Formula & Space group & Theory & ΔE_f [eV atom⁻¹] \\
\hline
Cr2IrC & P63/mmc & DFT (r2SCAN) & -0.06 \\